{"formula": "Ca2N2I", "sg": "C2/c", "xc": "HSE06", "calculated band gap [eV]": 1.03}
{"formula": "Zn2MnWN4 (zinc manganese tungsten nitride)", "sg": "I-42m", "xc": "r2SCAN", "bulk modulus B_0 [GPa]": 153}
{"formula": "V2CrRh9", "sg": "P4/mmm", "case": "on the lattice of V2CrCo9", "xc": "PBEsol", "bulk modulus B_0 [GPa]": 805}
{"formula": "Ag5PO4F2", "sg": "Amm2", "case": "holes in the valence band", "xc": "r²SCAN + SOC", "remark": "The undoped crystal's own electrons and holes change the coefficient by 10 μV/K or more up to 10¹⁸ per cm³ at 300 K, up to 10¹⁹ at 600 K and up to 10²⁰ at 900 K, and the second set's often at heavier doping and lower temperature too. Those values, of which some even have their sign reversed, hang on the gap, and on giving electrons and holes the same relaxation time. r2SCAN usually makes a gap too narrow. HSE06 gives these bands a gap of 1.47 eV", "absolute Seebeck coefficient S(T = 300 K) at doping level N = 1e+18 cm⁻³ [μV/K]": 664, "absolute Seebeck coefficient S(T = 300 K) at doping level N = 1e+19 cm⁻³ [μV/K]": 477, "absolute Seebeck coefficient S(T = 300 K) at doping level N = 1e+20 cm⁻³ [μV/K]": 279, "absolute Seebeck coefficient S(T = 300 K) at doping level N = 1e+21 cm⁻³ [μV/K]": 92}
{"formula": "Co2Sb3 (cobalt antimonide)", "sg": "R-3c", "xc": "r2SCAN", "logarithmic derivative of the magnetic moment with respect to volume": 4.45, "bulk modulus (K) [GPa]": 111}
{"formula": "hexagonal PrBr3(10-10) grown on rhombohedral RbSmS2(10-14)", "xc": "r²SCAN+rVV10 with HSE06 band edges", "remark": "4f levels left out", "E_v(film) - E_v(substrate) [eV]": -1.22, "E_c(film) - E_c(substrate) [eV]": 0.00}
{"formula": "Ba2CuTaS5 (barium copper tantalum sulfide)", "sg": "Cmc21", "xc": "r2SCAN", "Bader partial charge averaged over Ba sites [e]": 1.47, "Bader partial charge averaged over Cu sites [e]": 0.53, "Bader partial charge averaged over Ta sites [e]": 2.15, "Bader partial charge averaged over S sites [e]": -1.12}
{"formula": "W2Mo5", "sg": "I4/mmm", "case": "neutral W-on-Mo antisite (next to 8 W), 35-atom cell", "xc": "r²SCAN+D3(BJ)", "DOS within ~0.4 eV of E_F [states/eV per atom]": 0.535}
{"formula": "MoCs2O2S2", "sg": "C2/c", "xc": "r²SCAN+rVV10", "abs(C_Q) for Mo [MHz]": 1.80, "highest ν_NQR(Mo) [MHz]": 0.478, "V_zz at the O nucleus [×10²¹ V/m²]": -1.82, "oxygen electric field gradient (EFG) asymmetry parameter": 0.09, "abs(C_Q) for O [MHz]": 1.13, "highest ν_NQR(O) [MHz]": 0.337}
{"formula": "KAuBr2", "sg": "R-3m", "xc": "r²SCAN+rVV10", "nearest-neighbour Au–Br distance [Å]": 2.39, "nearest-neighbour K–Br distance [Å]": 3.24}
{"formula": "intermetallic Mn2Fe3Al3", "sg": "C2/m", "xc": "r2SCAN", "average volume per atom [A^3/atom]": 12.7}
{"formula": "RbTaV2O8 (rubidium tantalum vanadium oxide)", "sg": "Pnma", "xc": "r2SCAN", "bulk modulus B_0 [GPa]": 30}
{"formula": "monoclinic vanadium(IV) telluride", "sg": "C2/m", "xc": "r²SCAN+rVV10", "nearest-neighbour V–Te distance [Å]": 2.60}
{"formula": "HfPbGe2O7", "sg": "C2", "xc": "r2SCAN", "E above hull [meV atom⁻¹]": 32, "cohesive energy [eV atom⁻¹]": 5.61, "volumetric mass density [g cm⁻³]": 6.99, "SOC-corrected formation energy [eV atom⁻¹]": -2.226}
{"formula": "RbCeRuH6 (rubidium cerium ruthenium hydride)", "sg": "F-43m", "xc": "r2SCAN", "spontaneous magnetization [T]": 0.10}
{"formula": "ScWSi", "sg": "Pnma", "xc": "r2SCAN", "remark": "metallic, and in good metals electrons carry most of the heat", "Pugh's ratio B/G": 1.60, "longitudinal sound velocity v_L [km/s]": 5.93, "transverse sound velocity [km/s]": 3.47, "mean sound speed [km/s]": 3.84, "Debye temperature [K]": 446, "κ_L,min [W/m·K]": 1.1}